Computed values

Task: estimate the HSE06+SOC result for electrons in the conduction band of cubic Cd₃ZnTe₄ in #215.
Answer: Seebeck coefficient at 600 K and a carrier concentration of 1e+18 cm⁻³ -298 uV/K and Seebeck coefficient at 600 K and a carrier concentration of 1e+19 cm⁻³ -127 uV/K

Task: estimate the r2SCAN+rVV10 result for triclinic AuSe₆Br₂ in #2.
Answer: electron effective mass mn* (density of states) 4.2 mₑ, effective density of states for electrons at T = 300 K 2.2e+20 cm^-3, CB1–CB2 separation within the CBM spin channel 0.77 eV, valence-band hole effective mass 1.7 mₑ, valence band DOS mass 3.8 mₑ and effective density of states in the valence band at 300 K 1.8e+20 cm^-3

Q: What does HSE06+SOC give for the junction between Ge and Si₀.₆₅₆₂₅Ge₀.₂₁₈₇₅Sn₀.₁₂₅ on a (001) Ge substrate?
A: The VBO (Ge − Si₀.₆₅₆₂₅Ge₀.₂₁₈₇₅Sn₀.₁₂₅) is 0.317 eV, the computed band gap of Ge is 0.716 eV and the computed band gap of Si₀.₆₅₆₂₅Ge₀.₂₁₈₇₅Sn₀.₁₂₅ is 0.724 eV.

Q: What does DFT (r2SCAN) give for ZnCo4Se8 in F-43m?
A: The partial DOS of Zn 3d states at EF per eV and Zn atom is 0.038, the partial DOS of Co 3d states at EF per eV and Co atom is 0.87 and the partial DOS of Se 4p states at EF per eV and Se atom is 0.65.